Simulation summary

crystal & space group & system & method & remark & result \\
\hline
Ge3Si3N8 & R3, No. 146 & +0.75% (0001) biaxial strain & PBEsol & - & lowest optical phonon frequency at Γ (imaginary shown as negative) 172.0 cm^-1; mean electronic dielectric constant ε_∞ 5.224; mean long-wavelength refractive index 2.286; optical birefringence (extraordinary minus ordinary) -0.002 \\
ZrSn2Se4Te2 & P3m1, No. 156 & -0.75% (0001) biaxial strain & rVV10 & - & lowest optical phonon frequency at Γ (imaginary shown as negative) 15.05 cm^-1 \\
FePt & P4/nmm & - & HSE06 & doubtful: it relaxed to a cell whose proportions differ from the given one's by over 8% & lowest optical phonon frequency at Γ (imaginary shown as negative) 83.40 cm^-1 \\
Cs2SrF4 & I4/mmm, No. 139 & +1% biaxial strain parallel to (001), zero out-of-plane strain & r2SCAN & - & lowest optical phonon frequency at Γ (imaginary shown as negative) 25.27 cm^-1; mean electronic dielectric constant ε_∞ 2.138; mean long-wavelength refractive index 1.462; optical birefringence (extraordinary minus ordinary) 0.015 \\
Ca3PdAs4 & Immm & - & PBEsol & - & lowest optical phonon frequency at Γ (imaginary shown as negative) 50.99 cm^-1 \\
CuHg2InTe4 & Cm & +2.4% biaxial strain in the (010) plane & r2SCAN & - & lowest optical phonon frequency at Γ (imaginary shown as negative) 21.18 cm^-1 \\
Ag3SO4F & P-43m, No. 215 & under an applied pressure of 4 GPa & HISS & - & lowest optical phonon frequency at Γ (imaginary shown as negative) 35.56 cm^-1 \\
KNaAu2Te2 & P-3m1, No. 164 & - & MACE-MPA-0 (machine-learned potential) & - & lowest optical phonon frequency at Γ (imaginary shown as negative) 19.30 cm^-1 \\
YPSe4 & P-1 & - & MACE-MPA-0+D3(BJ) (machine-learned potential) & - & lowest optical phonon frequency at Γ (imaginary shown as negative) 43.84 cm^-1 \\
ScGaAlN3 & Imm2, No. 44 & - & MACE-MPA-0 (machine-learned potential) & - & lowest optical phonon frequency at Γ (imaginary shown as negative) 37.93 cm^-1 \\
Si3GeSn2 & I-4m2, No. 119 & - & LDA & - & lowest optical phonon frequency at Γ (imaginary shown as negative) 62.33 cm^-1 \\
YScRhNi & F-43m, No. 216 & - & SevenNet-l3i5 (machine-learned potential) & - & lowest optical phonon frequency at Γ (imaginary shown as negative) 77.91 cm^-1 \\
ZrNi6Al & P4/mmm, No. 123 & +3% biaxial strain parallel to (110), zero out-of-plane strain & r2SCAN & - & lowest optical phonon frequency at Γ (imaginary shown as negative) 125.2 cm^-1 \\
NbNi5Mo6 & Immm, No. 71 & - & PET-OMat-S (machine-learned potential) & - & lowest optical phonon frequency at Γ (imaginary shown as negative) -63.01 cm^-1 \\
CuZr2 & C2/m & at 7.5 GPa & r2SCAN & - & lowest optical phonon frequency at Γ (imaginary shown as negative) 100.8 cm^-1 \\
PbSnTe2 & R3m, No. 160 & ε_[1-100] = +2.4%, uniaxial & HISS & - & lowest optical phonon frequency at Γ (imaginary shown as negative) 38.28 cm^-1 \\
In2Al2PAs3 & P3m1 & - & r2SCAN & - & lowest optical phonon frequency at Γ (imaginary shown as negative) 43.26 cm^-1 \\
MgCdSe2 & P-4m2, No. 115 & - & PBEsol & - & lowest optical phonon frequency at Γ (imaginary shown as negative) 54.95 cm^-1; Tr(κ_L)/3 at 300 K 6.474 W/mK; phonon thermal conductivity κ_ph in the plane normal to c at 300 K 6.724 W/mK; lattice thermal conductivity in the c direction at 300 K 5.973 W/mK; directionally averaged lattice thermal conductivity at 300 K without isotope scattering 6.653 W/mK \\
CaSn2S3 & I4/mmm, No. 139 & - & LDA & - & lowest optical phonon frequency at Γ (imaginary shown as negative) 53.99 cm^-1 \\
Sc5N4 & R-3m & - & rVV10 & - & lowest optical phonon frequency at Γ (imaginary shown as negative) 93.31 cm^-1 \\
BaBiO2I & I4mm & +6.75% shear strain between [100] and [001] & r2SCAN & - & lowest optical phonon frequency at Γ (imaginary shown as negative) 52.44 cm^-1; mean electronic dielectric constant ε_∞ 5.078; mean long-wavelength refractive index 2.253 \\
Sc3GaN4 & Cmmm, No. 65 & -1.5% biaxial strain parallel to (010), zero out-of-plane strain & PET-OMAD-S (machine-learned potential) & - & lowest optical phonon frequency at Γ (imaginary shown as negative) 101.4 cm^-1 \\
SnSi5 & I-4m2, No. 119 & under an applied pressure of 1.5 GPa & PBEsol & - & lowest optical phonon frequency at Γ (imaginary shown as negative) 76.92 cm^-1; Tr(κ_L)/3 at 300 K 37.45 W/mK; phonon thermal conductivity κ_ph in the plane normal to c at 300 K 43.63 W/mK; directionally averaged lattice thermal conductivity at 300 K without isotope scattering 40.48 W/mK \\
MgHfPtZn & F-43m, No. 216 & -1.5% (001) biaxial strain & MACE-MPA-0 (machine-learned potential) & - & lowest optical phonon frequency at Γ (imaginary shown as negative) 91.86 cm^-1 \\